compound  symmetry  functional  result
Ag4Cd2Sr  P42/mnm, no. 136  DFT (r2SCAN)  unit cell volume (Z = 2) 299.5 Å³
Au3KNa2Sb2  R-3m, no. 166  revPBE0  volume of the unit cell (hexagonal axes) 668.8 Å³; number of atoms in the cell 24; volume per atom 27.87 Å³
IrNiSi  F-43m, no. 216  PET-OMat-S (machine-learned potential)  unit cell volume (Z = 4) 171.7 Å³; volume per atom 14.31 Å³
PbSnS3  Pnma  r2SCAN+rVV10  volume of the unit cell 470.6 Å³; number of formula units Z 4
M-YTaO4  C2/c  MACE-MPA-0+D3(BJ) (machine-learned potential)  unit cell volume 298.2 Å³; number of formula units Z 4
C3Nb7Zr3  P4/mmm, no. 123  DFT (r2SCAN)  volume of the conventional unit cell (Z = 1) 208.3 Å³
AlMn4Zn  Cmmm, no. 65  PET-OMat-S (machine-learned potential)  unit cell volume 140.2 Å³; number of atoms in the cell 12
Cu2LaO2Te2Y  P4mm, no. 99  DFT (PBEsol)  unit cell volume (8 atoms) 150.5 Å³
Ge2Ir  P6/mmm, no. 191  MS-PBEl  conventional cell volume 47.25 Å³; number of formula units Z 1
AlGa4InN6  R3, no. 146  DFT (r2SCAN)  conventional cell volume (hexagonal axes, 36 atoms) 427.5 Å³
NbS  Pm-3m  SevenNet-0 (machine-learned potential)  unit cell volume (6 atoms) 110.1 Å³; volume per atom 18.35 Å³
CoFe3  Immm, no. 71  DFT (PBEsol)  conventional cell volume (8 atoms) 88.10 Å³
ThNi4Pt  Cmmm  DFT (r2SCAN)  cell volume 175.4 Å³; number of atoms in the cell 12; volume per atom 14.62 Å³
YScSi2O7  C2  SevenNet-l3i5 (machine-learned potential)  volume of the unit cell 275.3 Å³; number of formula units Z 2
F7K3Mg2  I4/mmm, no. 139  r2SCAN+rVV10  volume of the conventional unit cell 327.1 Å³; number of formula units Z 2
2H-zinc sulfide  -  DFT (PBE)  cell volume 80.75 Å³; number of atoms in the cell 4